First-principles data

r2SCAN+rVV10 run on C6H6CuN5 (Pmmn, no. 59) finished: conventional cell volume = 412.9 Å³, number of formula units Z = 2, volume per atom = 11.47 Å³
SevenNet-0 (machine-learned potential) run on rutile ZnF2 (P42/mnm, no. 136) finished: volume of the unit cell (6 atoms) = 73.39 Å³
r2SCAN+rVV10 run on Ga2B2N3P (P3m1, no. 156) finished: unit-cell volume = 97.75 Å³, number of formula units Z = 1
MACE-MPA-0 (machine-learned potential) run on RuCo2 (C2/m) finished: cell volume (12 atoms) = 145.1 Å³
r2SCAN run on AuInSn2 (P4/mmm, no. 123) finished: unit cell volume (Z = 1) = 97.58 Å³, volume per atom = 24.39 Å³
HSE06 run on MgHg3S4 (I-42m, no. 121) finished: unit-cell volume = 401.1 Å³, number of atoms in the cell = 16, volume per atom = 25.07 Å³
LDA run on Pb4ZnS5 (I4) finished: cell volume V (Z = 2) = 472.6 Å³
BLYP run on half-Heusler TiCoSb finished: conventional cell volume (12 atoms) = 213.7 Å³
MACE-MPA-0 (machine-learned potential) run on BaSr2Cu3O6 (C2/m, no. 12) finished: volume of the unit cell (Z = 2) = 343.0 Å³
PBEsol run on CoPdSi (F-43m, no. 216) finished: volume of the conventional unit cell = 160.6 Å³, number of formula units Z = 4
r2SCAN run on Y3Cu2Ga (P-3m1, no. 164) finished: volume of the conventional unit cell (Z = 2) = 258.6 Å³, volume per atom = 21.55 Å³
r2SCAN run on SmHg3 (Pm-3m, no. 221) finished: unit cell volume = 98.68 Å³, number of atoms in the cell = 4, volume per atom = 24.67 Å³
PBEsol run on BaCdPF (P4/nmm, no. 129) finished: unit cell volume (Z = 2) = 172.8 Å³
r2SCAN run on In2B2As3Sb (P1, no. 1) finished: unit cell volume = 171.5 Å³, number of formula units Z = 1
r2SCAN run on CsRbWO2F4 (Ama2) finished: unit cell volume (Z = 4) = 646.9 Å³
r2SCAN+rVV10 run on LiZnBr3 (P21/m) finished: unit cell volume (Z = 2) = 266.6 Å³
LDA run on Na2BeSnP2 (P3m1) finished: volume of the unit cell (Z = 1) = 121.2 Å³
PBEsol run on Sn2GeC (P-4m2) finished: unit cell volume (4 atoms) = 86.66 Å³
HISS run on Ag2SCl6 (C2/m) finished: conventional cell volume = 429.8 Å³, number of formula units Z = 2
MS0 run on HfSnSe2Te2 (C2/m, no. 12) finished: unit-cell volume = 344.1 Å³, number of atoms in the cell = 12
r2SCAN run on Zn16In2O19 (Immm, no. 71) finished: unit cell volume (Z = 2) = 859.1 Å³
HISS run on TiAgIn (F-43m, no. 216) finished: cell volume (Z = 4) = 247.0 Å³
rev-vdW-DF2 run on vacancy-ordered double perovskite Cs2PtBr6 finished: unit cell volume = 1198 Å³, number of atoms in the cell = 36
HSE06 run on BSiGeP (Cc, no. 9) finished: cell volume (Z = 4) = 254.6 Å³